{"formula": "Am1 Sb1 Sc1", "sg": "P4/nmm, #129", "xc": "r²SCAN+rVV10", "barycentre of the filled part of the Sb 5s band referenced to the Fermi energy [eV]": -9.88, "Sb 5p electron count per atom (filled states)": 3.7, "barycentre of the filled part of the Sb 5p band referenced to the Fermi energy [eV]": -3.11}
{"formula": "As6 Cd2 La3", "sg": "C2/m, #12", "xc": "r²SCAN", "barycentre of the filled part of the As 4s band referenced to the Fermi energy [eV]": -10.52, "As 4p electron count per atom (filled states)": 3.7, "barycentre of the filled part of the As 4p band referenced to the Fermi energy [eV]": -2.50}
{"formula": "Bi2 La6 Se3 Te1", "sg": "C2/m, #12", "xc": "r²SCAN+rVV10", "barycentre of the filled part of the Bi 6p band referenced to the Fermi energy [eV]": -2.26, "Te 5s electron count per atom (filled states)": 1.6, "barycentre of the filled part of the Te 5s band referenced to the Fermi energy [eV]": -12.08, "Te 5p electron count per atom (filled states)": 4.4, "barycentre of the filled part of the Te 5p band referenced to the Fermi energy [eV]": -3.79, "Se 4p electron count per atom (filled states)": 4.5}
{"formula": "C2 P1 Sn1 Zr4", "sg": "P-6m2, #187", "xc": "r²SCAN", "barycentre of the filled part of the C 2p band referenced to the Fermi energy [eV]": -3.07, "P 3p electron count per atom (filled states)": 3.8, "barycentre of the filled part of the P 3p band referenced to the Fermi energy [eV]": -2.91}
{"formula": "As1 La3 S2", "sg": "Immm, #71", "xc": "r²SCAN+rVV10", "barycentre of the filled part of the As 4p band referenced to the Fermi energy [eV]": -2.71, "S 3p electron count per atom (filled states)": 4.5, "barycentre of the filled part of the S 3p band referenced to the Fermi energy [eV]": -4.53}
{"formula": "K2TlPbBr6", "sg": "P21/c", "xc": "r²SCAN+rVV10", "barycentre of the filled part of the Pb 6s band referenced to the Fermi energy [eV]": -7.09, "Pb 6p electron count per atom (filled states)": 1.5, "Br 4p electron count per atom (filled states)": 5.5, "barycentre of the filled part of the Br 4p band referenced to the Fermi energy [eV]": -2.22}
{"formula": "Mn1 Nb1 Te3 Tl1", "sg": "P21/m, #11", "xc": "r²SCAN+rVV10", "barycentre of the filled part of the Nb 4d band referenced to the Fermi energy [eV]": -2.44, "Te 5s electron count per atom (filled states)": 1.8, "barycentre of the filled part of the Te 5s band referenced to the Fermi energy [eV]": -11.58, "Te 5p electron count per atom (filled states)": 4.4, "barycentre of the filled part of the Te 5p band referenced to the Fermi energy [eV]": -3.12}
{"formula": "As2 La2 Rh1", "sg": "P63/mmc, #194", "xc": "r²SCAN+rVV10", "barycentre of the filled part of the As 4s band referenced to the Fermi energy [eV]": -10.26, "As 4p electron count per atom (filled states)": 3.8, "barycentre of the filled part of the As 4p band referenced to the Fermi energy [eV]": -2.33}
{"formula": "Cr2 Pa1 Se6", "sg": "C2/m, #12", "xc": "r²SCAN+rVV10", "barycentre of the filled part of the Se 4p band referenced to the Fermi energy [eV]": -2.30}
{"formula": "As2 Sn1 Zn1", "sg": "R3m, #160", "xc": "r²SCAN+rVV10", "barycentre of the filled part of the As 4s band referenced to the Fermi energy [eV]": -11.16, "As 4p electron count per atom (filled states)": 4.0, "barycentre of the filled part of the As 4p band referenced to the Fermi energy [eV]": -3.19}
{"formula": "C1 Nb1 P1 Ti1", "sg": "P-3m1, #164", "xc": "r²SCAN", "barycentre of the filled part of the P 3p band referenced to the Fermi energy [eV]": -3.82}
{"formula": "La3 P1 Se2", "sg": "C2/c, #15", "xc": "r²SCAN+rVV10", "barycentre of the filled part of the Se 4p band referenced to the Fermi energy [eV]": -4.30}
{"formula": "La5 P1 Te4", "sg": "I4/mmm, #139", "xc": "r²SCAN+rVV10", "barycentre of the filled part of the Te 5s band referenced to the Fermi energy [eV]": -12.16, "Te 5p electron count per atom (filled states)": 4.4, "barycentre of the filled part of the Te 5p band referenced to the Fermi energy [eV]": -3.91}